First-principles data

[r²SCAN] MgInAlO₄ [No. 160], -1% uniaxial strain parallel to [11̄00]: strain-induced change in total energy = 0.638 meV atom⁻¹, tension-positive uniaxial stress = -1.824 GPa
[GGA-PBEsol] ordered Sc₀.₅In₀.₅N [No. 156], (0001) biaxial strain, ε_∥ = -3%, ε_⊥ = 0: strain-induced change in total energy = 31.20 meV atom⁻¹, mean in-plane normal stress in the tension-positive convention = -11.91 GPa
[Stillinger-Weber (force field)] zinc blende CdSe, biaxially strained by -1.6% in the (001) plane: strain-induced change in total energy = 4.267 meV atom⁻¹, mean in-plane normal stress in the tension-positive convention = -1.573 GPa
[MACE-MPA-0 (machine-learned potential)] GaBAsSb [No. 160], (0001) biaxial strain, ε_∥ = +2.4%, ε_⊥ = 0: strain-induced change in total energy = 12.17 meV atom⁻¹, mean in-plane normal stress in the tension-positive convention = 3.635 GPa
[SevenNet-0 (machine-learned potential)] La₂NiTi₃O₁₀ [No. 119], biaxially strained by -1.5% in the (110) plane: strain-induced change in total energy = 3.564 meV atom⁻¹, mean in-plane normal stress in the tension-positive convention = -3.072 GPa
[Stillinger-Weber (force field)] ordered Cd₀.₂₅Zn₀.₇₅S₀.₅Se₀.₅ [No. 35], biaxially strained by +2.4% in the (100) plane: strain-induced change in total energy = 10.04 meV atom⁻¹, mean in-plane normal stress in the tension-positive convention = 2.934 GPa
[MACE-MPA-0 (machine-learned potential)] cubic Laves phase ZrW₂, biaxially strained by -1% in the (110) plane: strain-induced change in total energy = 4.366 meV atom⁻¹, mean in-plane normal stress in the tension-positive convention = -3.743 GPa
[r²SCAN] ordered Sn₀.₂₅Si₀.₇₅ [No. 115], -1.6% uniaxial strain parallel to [100]: strain-induced change in total energy = 2.607 meV atom⁻¹, tension-positive uniaxial stress = -2.264 GPa
[GGA-PBEsol] KO₃Br [No. 160], biaxially strained by +3.6% in the (0001) plane: strain-induced change in total energy = 5.277 meV atom⁻¹, mean in-plane normal stress in the tension-positive convention = 1.428 GPa
[GGA-PBEsol] calcite CaCO₃ [No. 167], (0001) biaxial strain, ε_∥ = +1.6%, ε_⊥ = 0: strain-induced change in total energy = 3.516 meV atom⁻¹, mean in-plane normal stress in the tension-positive convention = 3.274 GPa
[GGA-PBE] antiferrodistortive SrTiO₃, biaxially strained by -1.2% in the (001) plane: strain-induced change in total energy = 3.605 meV atom⁻¹, mean in-plane normal stress in the tension-positive convention = -3.729 GPa
[r²SCAN] ordered Ge₀.₂₅Si₀.₇₅ [No. 156], biaxially strained by -1% in the (0001) plane: strain-induced change in total energy = 3.068 meV atom⁻¹, mean in-plane normal stress in the tension-positive convention = -2.379 GPa
[GGA-PBE] hexagonal CsMgCl3 [P63/mmc], -2.4% biaxial strain in the (0001) plane: strain-induced change in total energy = 4.176 meV atom⁻¹, mean in-plane normal stress in the tension-positive convention = -0.857 GPa
[GGA-PBE] wurtzite GaAs [No. 186], (0001) biaxial strain, ε_∥ = +2.4%, ε_⊥ = 0: strain-induced change in total energy = 12.35 meV atom⁻¹, mean in-plane normal stress in the tension-positive convention = 3.262 GPa
[PBEsol+D3] antiperovskite K₃AuO, biaxially strained by -1% in the (001) plane: strain-induced change in total energy = 0.929 meV atom⁻¹, mean in-plane normal stress in the tension-positive convention = -0.612 GPa
[GFN1-xTB (tight binding)] zinc blende AlAs, -0.5% uniaxial strain parallel to [001]: strain-induced change in total energy = 0.075 meV atom⁻¹, tension-positive uniaxial stress = -0.230 GPa